Simulation summary

Compound & Symmetry & Method & Unit cell volume [Å³] & Number of formula units Z & Volume per atom [Å³] \\
\hline
YZrSn & P4/nmm, no. 129 & DFT-PBEsol & 151.8 & 2 & 25.30 \\